Computed values

## half-Heusler TaRuSb
r2SCAN meta-GGA results
mean energy of the longitudinal polar phonons: 35 meV

## MgTi₂O₂(PO₄)₂ (Fdd2, No. 43)
r2SCAN meta-GGA results
E_hull: 91 meV per atom
energy of cohesion: 5.92 eV per atom
mass per unit volume: 3.20 g/cm3

## Ca₂AuP (Fm-3m, No. 225)
r2SCAN meta-GGA results
bulk modulus K: 59 GPa

## C8H8O2S2 (P-1)
r2SCAN+rVV10 shifted to the HSE06 gap results
n(0): 2.10
high-frequency dielectric constant ε∞: 4.43
refractive index at 589 nm: 2.61
zero-frequency electronic birefringence Δn(0): 0.916
refractive-index anisotropy at 589 nm: 1.713
absorption threshold for vertical transitions at α = 1 μm⁻¹: 1.96 eV

## LaVN₂ (P4/mmm, No. 123)
r2SCAN+rVV10 results
remark: doubtful: it includes the strain energy of another functional's geometry
ΔEf: -1.5 eV per atom

## Co₄Al₃SiGe₄ (I-42m, No. 121)
GGA-PBEsol results
atomic volume: 14 Å³ per atom

## Sr₂ZnCoO₂S₂ (P3m1, No. 156)
r2SCAN meta-GGA results
effective mass of electrons: 6.60 m₀

## AgBi₂F₈ (C2/m, No. 12)
r2SCAN meta-GGA results
C44: 23.4 GPa
C55: 27.9 GPa
C66: 9.0 GPa
C15: -17.3 GPa
C25: -4.4 GPa
C35: -9.4 GPa

## PbBi₄Te₇ (P-3m1, No. 164), negative charge carriers (e⁻)
HSE06 + spin-orbit coupling results
thermopower S with 1e+19 carriers/cm³ at 600 K: -77 uV/K
thermopower S with 1e+20 carriers/cm³ at 600 K: -80 uV/K

## Cr₂SeS₂ (Immm, No. 71)
r2SCAN meta-GGA results
ratio of bulk to shear moduli (K/G): 1.64
longitudinal sound velocity vL: 5.81 km s⁻¹
shear wave velocity: 3.36 km s⁻¹
average sound speed v_avg: 3.73 km s⁻¹
Debye temperature: 417 K
minimum phonon thermal conductivity: 0.98 W m-1 K-1

## YScTe₂ (R-3m, No. 166)
r2SCAN+rVV10 results
Y 4d contribution to N(EF) in states per eV per Y atom: 0.86
Sc 3d contribution to N(EF) in states per eV per Sc atom: 1.41
Te 5s contribution to N(EF) in states per eV per Te atom: 0.009
Te 5p contribution to N(EF) in states per eV per Te atom: 0.075

## InScCu₂O₂Te₂ (P4mm, No. 99), under 5 GPa
GGA-PBEsol results
remark: without LO-TO splitting
highest Γ-point phonon frequency: 525 1/cm